First-principles data

[HSEsol] Pb15BiTe16 (space group Im-3m, no. 229): calculated band gap = 0.00 eV